DFT results

Task: estimate the PET-MAD-S 1.6 (machine-learned potential) result for ordered Ba0.75Sr0.25 in No. 225.
Answer: cell volume V 973.4 Å³ and number of atoms in the cell 16

Q: What does rVV10 give for Ge2H6O2Se in Cmcm?
A: The cell volume V is 594.1 Å³ and the number of atoms in the cell is 44.

Task: estimate the PBE+D3(BJ) result for Hf4PtS2Se8 in No. 156.
Answer: cell volume V (Z = 1) 346.0 Å³

Q: What does PET-OMat-S+D3(BJ) (machine-learned potential) give for Mg2AuGaSe4 in No. 121?
A: The cell volume V (Z = 2) is 401.0 Å³ and the volume per atom is 25.06 Å³.

Q: What does r2SCAN+rVV10 give for CaTeI in No. 129?
A: The cell volume V (Z = 2) is 192.4 Å³.

Task: estimate the PBEsol result for manganese pyroarsenate (Mn2As2O7) in No. 12 (remark: not the ground state).
Answer: cell volume V 274.9 Å³, number of formula units Z 2 and volume per atom 12.50 Å³

Task: estimate the PBEsol result for LaBiFeAlO6 in R3 (remark: not the ground state).
Answer: cell volume V (hexagonal axes, 30 atoms) 343.9 Å³ and volume per atom 11.46 Å³

Task: estimate the r²SCAN result for Na2PtH6 in Fm-3m.
Answer: cell volume V (Z = 4) 381.6 Å³

Q: What does r2SCAN+rVV10 give for ScHfSb in No. 129?
A: The cell volume V (Z = 2) is 135.5 Å³.

Task: estimate the r2SCAN+rVV10 result for CsInSnTe4 in No. 82.
Answer: cell volume V 573.9 Å³ and number of atoms in the cell 14

Q: What does vdW-DF-C09 give for MgTiS3 in No. 99?
A: The cell volume V (5 atoms) is 116.0 Å³.

Task: estimate the r2SCAN+rVV10 result for ScGe2SbSe4S in No. 8.
Answer: cell volume V (Z = 2) 441.7 Å³ and volume per atom 24.54 Å³

Q: What does r²SCAN give for AgSbOS in No. 57?
A: The cell volume V is 607.4 Å³ and the number of formula units Z is 8.

Task: estimate the PBEsol result for L12 Fe3Ge.
Answer: cell volume V (Z = 1) 46.00 Å³ and volume per atom 11.50 Å³

Q: What does r²SCAN give for Ba2SrWO6 in C2/m?
A: The cell volume V is 318.3 Å³ and the number of formula units Z is 2.

Q: What does r²SCAN give for TiCoRuGa in No. 216?
A: The cell volume V is 207.5 Å³ and the number of formula units Z is 4.